Simulation summary

CrAsO4 (chromium(III) arsenate) (No. 62) by r2SCAN+U -> bulk elastic modulus 109 GPa
Y6CoRh5 (No. 65) by r2SCAN -> bulk elastic modulus 108 GPa
Cd4SeS3 (No. 121) by r2SCAN -> bulk elastic modulus 58 GPa
Pt2CuSn (No. 139) by r2SCAN -> bulk elastic modulus 195 GPa
thortveitite-type indium disilicate by r2SCAN -> bulk elastic modulus 171 GPa
Y4C2SeS (P-6m2) by r2SCAN -> bulk elastic modulus 107 GPa
Sr2AuSn (No. 123) by r2SCAN -> bulk elastic modulus 40 GPa
ZrRhPdZn (I-4m2) by r2SCAN -> bulk elastic modulus 174 GPa
La5BiAs4 (No. 166) by r2SCAN+rVV10 -> bulk elastic modulus 67 GPa
MgTiN2 (No. 155) by r2SCAN -> bulk elastic modulus 198 GPa
GaPO4 (gallium orthophosphate) (No. 4) by r2SCAN -> bulk elastic modulus 23 GPa
LaCu3Se3 (No. 148) by r2SCAN -> bulk elastic modulus 64 GPa
Mg2PtSn2 (No. 2) by r2SCAN -> bulk elastic modulus 57 GPa
Ba5Al2Ge7 (No. 12) by r2SCAN -> bulk elastic modulus 41 GPa
PbSn4S5 (C2/m) by PET-MAD-S 1.6 (machine-learned potential) -> bulk elastic modulus 55 GPa
Pd4Ag4Au (No. 139) by r2SCAN -> bulk elastic modulus 142 GPa
SrIrAl4 (No. 51) by r2SCAN -> bulk elastic modulus 70 GPa
WCuAl2 (No. 139) by HSE06 -> bulk elastic modulus 165 GPa
Ti2AgAl3 (No. 166) by SevenNet-0 (machine-learned potential) -> bulk elastic modulus 117 GPa
Pt5AlGe (No. 123) by PET-OMat-S (machine-learned potential) -> bulk elastic modulus 193 GPa
Mg4O (No. 166) by r2SCAN -> bulk elastic modulus 58 GPa
Ni7PtSn8 (No. 164) by PET-OMat-S (machine-learned potential) -> bulk elastic modulus 113 GPa
VMnRuSi (No. 216) by r2SCAN -> bulk elastic modulus 279 GPa
Mg6WO8 (No. 65) by r2SCAN -> bulk elastic modulus 165 GPa